Simulation summary

crystal & system & functional & height between the outermost atoms [Å] & mean outward shift of the defect site's first shell of neighbours [Å] & largest shift of a host atom [Å] \\
\hline
HfSn$_{2}$S$_{2}$Se$_{4}$ & neutral vacant S site in a sheet, 27 atoms/cell & HSE06 hybrid DFT & 3.506 & 0.164 & 0.583 \\